Simulation summary

## Ca5MnO6 in No. 12
r2SCAN+U results
average phonon frequency of the Ca atoms: 247 1/cm
average phonon frequency of the Mn atoms: 151 1/cm
average phonon frequency of the O atoms: 349 1/cm

## OsPPo in No. 14
DFT (r2SCAN) results
total magnetic moment per atom: 0.0 μB/atom

## C2H4N2O2 in No. 14, at 3 GPa
HSE06+BSE results
binding energy E_b of the lowest-energy direct exciton: 1.472 eV
index of refraction n at a wavelength of 589 nm accounting for electron-hole attraction: 1.874

## Na2Li2TaO4 in C2/m
DFT (r2SCAN) results
E_form: -2.2 eV/atom

## (0 1 0) HgCrO4 surface in No. 31
r2SCAN+U results
NH3 adsorption energy at a metal or metalloid cation site: -0.56 eV

## LaMn3Rh4O12 in No. 204
r2SCAN+U results
E_hull: 0.0 meV/atom
mass per unit volume: 7.05 g/cm^3

## rock salt-type NaF(001) with an Au(001) overlayer
r2SCAN+rVV10 results
remark: this method failed a lab check: a work of adhesion's change between two substrates
ideal work of separation (W_sep): 0.40 J m⁻²
adhesion work (no more than twice the surface energy of the metal): 0.40 J m⁻²
contact angle: 136 degrees

## NbRu3 in No. 194
DFT (r2SCAN) results
frequency of the lowest Γ-point optical mode (negative values denote imaginary frequencies): -78.96 1/cm

## Mg2Zn3S5 in I-4m2, on the lattice of Mg2Cd3S5
hybrid DFT (HSE06) results
calculated bandgap energy: 3.0 eV

## Ni3Se2(10-11) deposited on InN(11-20)
r2SCAN+rVV10 results
remark: this method failed a lab check: work of separation
separation work: 1.63 J m⁻²

## Tl4SBrF in P21/m
r2SCAN+rVV10 results
calculated spin-orbit-corrected direct band-gap energy: 1.59 eV

## RbK2CdF5 in No. 71
DFT (r2SCAN) results
E_hull: 21 meV/atom
cohesive energy: 3.67 eV/atom
mass per unit volume: 3.63 g/cm^3

## ScIr4CuGa2 in No. 123
DFT (r2SCAN) results
absolute value of eQV_zz/h at the copper nucleus: 4.29 MHz
highest pure quadrupole resonance frequency of copper: 2.14 MHz

## stannite Cu2BeSnS4, at 300 K
DFT (r2SCAN) results
median mean free path of heat carriers: 130 nm
κ-weighted median phonon speed: 2.7 km/s
τ_median of heat-conducting phonons: 41 ps

## 2H-TaTe2
rVV10 results
frequency of the lowest Γ-point optical mode (negative values denote imaginary frequencies): 20.82 1/cm

## BaLa2Cr2O7 in I4/mmm
r2SCAN+U results
calculated bandgap energy: 2.4 eV

## cubic Laves phase CaIr2
DFT (r2SCAN) results
unscreened free-carrier plasma energy ħω_p: 3.83 eV
localised surface plasmon Q factor (−ε_1/ε_2) for 633 nm light: 0.44
opaque-surface solar absorptance α_sol: 32 %
T_vis of a 10 nm film: 12 %
mean imaginary dielectric constant ε₂ due to interband transitions at wavelengths of 800 to 2500 nm: 45

## C9H14AgN3O5 in No. 2
r2SCAN+rVV10 results
second-order elastic constant C24: -3.7 GPa
second-order elastic constant C25: -1.9 GPa
second-order elastic constant C26: 1.4 GPa
second-order elastic constant C34: 1.0 GPa
second-order elastic constant C35: -3.5 GPa
second-order elastic constant C36: 0.4 GPa

## MnPd2Al4 in No. 166
BEEF-vdW results
density of states within about 0.2 eV of the Fermi energy: 0.599 states/eV per atom
electron spin polarization in an energy window around E_F: -62.62 %
maximum site-projected spin moment: 2.026 Bohr magnetons

## NiTi in P31m
DFT-PBEsol results
lattice constant a: 7.162 Å
unit-cell parameter c: 5.286 Å
mass per unit volume: 6.782 g/cm^3
mean nearest-neighbour distance: 2.456 Å
minimum distance from Ni to its nearest neighbors: 2.408 Å
largest Ni–ligand distance in the first coordination shell: 2.878 Å
lab value: NiTi (high-temperature phase, Pm-3m): density 6.45 g/cm³ (Nitinol, near-equiatomic)

## Sn(SeO3)2 in P21/c, interstitial O
DD-RSH-CAM results
(+2/0) charge transition level above the VBM: 1.15 eV
(+2/0) charge transition level below the CBM: 5.60 eV
(0/-2) charge transition level above the VBM: 5.05 eV
(0/-2) charge transition level below the CBM: 1.70 eV

## FeTi2Te4 in C2/m
DFT-PBEsol results
K_0: 86 GPa

## Rb2TiCl4Br2 in I4/mmm
DFT-PBEsol results
volume: 29 Å3/atom

## Ac4N2Te2S in No. 12
r2SCAN+rVV10 results
E_hull: 0.0 meV/atom
cohesive energy: 5.64 eV/atom
mass per unit volume: 7.74 g/cm^3
formation enthalpy with spin-orbit coupling: -1.963 eV/atom